Calculated properties

Pd$_3$PtTe$_8$ [No. 12], neutral Pt-on-Pd antisite defect (Pt$_{\mathrm{Pd}}$) (site 1 of 2), supercell size: 36 atoms by r²SCAN -> mean radial displacement of the defect's first coordination shell (positive outward) -0.021 Å, maximum displacement of a host atom from its unrelaxed position 0.029 Å
AgSb$_3$ [No. 166], neutral Ag vacancy defect (Vac$_{\mathrm{Ag}}$), supercell size: 52 atoms by r²SCAN -> mean radial displacement of the defect's first coordination shell (positive outward) 0.061 Å, maximum displacement of a host atom from its unrelaxed position 0.086 Å
ordered HfS$_{1.6}$Se$_{0.4}$ [No. 156], neutral S vacancy defect (Vac$_{\mathrm{S}}$) (site 2 of 8), supercell size: 45 atoms by r²SCAN+D3(BJ) -> mean radial displacement of the defect's first coordination shell (positive outward) 0.335 Å, maximum displacement of a host atom from its unrelaxed position 0.353 Å
ordered Ta$_{0.6}$Nb$_{0.4}$C [No. 71], neutral C vacancy defect (Vac$_{\mathrm{C}}$) (site 1 of 3), supercell size: 50 atoms by r²SCAN -> mean radial displacement of the defect's first coordination shell (positive outward) 0.056 Å, maximum displacement of a host atom from its unrelaxed position 0.070 Å
BiPd$_6$La [No. 123], neutral Pd vacancy defect (Vac$_{\mathrm{Pd}}$) (next to 4 La and 8 Pd), supercell size: 32 atoms by r²SCAN -> mean radial displacement of the defect's first coordination shell (positive outward) -0.010 Å, maximum displacement of a host atom from its unrelaxed position 0.086 Å
RhVSb [No. 216], neutral vanadium vacancy defect (Va$_{\mathrm{V}}$), supercell size: 24 atoms by r²SCAN (remark: doubtful) -> mean radial displacement of the defect's first coordination shell (positive outward) 0.143 Å, maximum displacement of a host atom from its unrelaxed position 0.143 Å
KLaGeSe4 [P21], neutral Se vacancy (site 2 of 4), 28-atom cell by r²SCAN -> mean radial displacement of the defect's first coordination shell (positive outward) -0.316 Å, maximum displacement of a host atom from its unrelaxed position 0.351 Å
pyrochlore Ca$_2$Sb$_2$O$_7$, neutral Ca-on-Sb antisite defect (Ca$_{\mathrm{Sb}}$), supercell size: 44 atoms by r²SCAN -> mean radial displacement of the defect's first coordination shell (positive outward) 0.245 Å, maximum displacement of a host atom from its unrelaxed position 0.287 Å
Mn$_2$Cr$_3$V$_3$ [No. 47], neutral vanadium vacancy defect (Va$_{\mathrm{V}}$) (site 3 of 3), supercell size: 32 atoms by r²SCAN -> mean radial displacement of the defect's first coordination shell (positive outward) -0.014 Å, maximum displacement of a host atom from its unrelaxed position 0.048 Å
Zn$_3$BeS$_2$Se$_2$ [No. 35], neutral Zn vacancy defect (Vac$_{\mathrm{Zn}}$) (site 2 of 2), supercell size: 32 atoms by r²SCAN -> mean radial displacement of the defect's first coordination shell (positive outward) -0.056 Å, maximum displacement of a host atom from its unrelaxed position 0.110 Å
Mg2Zn3Se3Te2 [Cm], neutral Zn vacancy (site 3 of 3), 30-atom cell by r²SCAN -> mean radial displacement of the defect's first coordination shell (positive outward) -0.073 Å, maximum displacement of a host atom from its unrelaxed position 0.283 Å
Ta3Nb5P8 [P1], neutral Nb-on-Ta antisite (site 1 of 2), 32-atom cell by r²SCAN -> mean radial displacement of the defect's first coordination shell (positive outward) 0.004 Å, maximum displacement of a host atom from its unrelaxed position 0.007 Å
La3Au8Al3 [P-1], neutral Al vacancy (5-fold site), 28-atom cell by r²SCAN -> mean radial displacement of the defect's first coordination shell (positive outward) 0.057 Å, maximum displacement of a host atom from its unrelaxed position 0.276 Å
Na3FeF6 [P21/c], neutral Fe vacancy, 40-atom cell by r²SCAN -> mean radial displacement of the defect's first coordination shell (positive outward) 0.259 Å, maximum displacement of a host atom from its unrelaxed position 1.166 Å
TaK$_7$As$_4$ [No. 31], neutral As vacancy defect (Vac$_{\mathrm{As}}$) (8-fold site), supercell size: 24 atoms by HSE -> mean radial displacement of the defect's first coordination shell (positive outward) 0.375 Å, maximum displacement of a host atom from its unrelaxed position 0.600 Å